When Na2CrVN4 in I-4 is calculated with r2SCAN meta-GGA, the Cr–N nearest-neighbor distance is 1.76 Å, the V–N nearest-neighbor distance is 1.80 Å and the Na–N nearest-neighbor distance is 2.46 Å.
We ran r2SCAN+rVV10 on Cu2MgSnTe4 in P-42m and found that its Cu–Te nearest-neighbor distance is 2.57 Å, its Mg–Te nearest-neighbor distance is 2.76 Å and its Sn–Te nearest-neighbor distance is 2.81 Å.
We ran r2SCAN meta-GGA on CrB-type PtTh and found that its Th–Pt nearest-neighbor distance is 3.00 Å.
When V2FrS4 in Pnnm is calculated with r2SCAN meta-GGA, the V–S nearest-neighbor distance is 2.35 Å and the minimum Fr–Fr interatomic distance is 3.40 Å.
We ran r2SCAN meta-GGA on La2Ni2Cu3 in C2/m and found that its minimum Ni–Ni interatomic distance is 2.33 Å, its Ni–Cu nearest-neighbor distance is 2.35 Å, its minimum Cu–Cu interatomic distance is 2.45 Å and its La–Ni nearest-neighbor distance is 2.91 Å.
We ran r2SCAN+rVV10 on ordered Mg0.75Hg0.25Po in P-43m and found that its Mg–Po nearest-neighbor distance is 2.87 Å and its Hg–Po nearest-neighbor distance is 2.93 Å.
When FeSeS in P21/c is calculated with r2SCAN meta-GGA, the Fe–S nearest-neighbor distance is 2.24 Å and the Fe–Se nearest-neighbor distance is 2.34 Å.
When NpCaK2Te4 in P2/m is calculated with r2SCAN+rVV10, the Np–Te nearest-neighbor distance is 3.03 Å, the Ca–Te nearest-neighbor distance is 3.17 Å and the K–Te nearest-neighbor distance is 3.44 Å.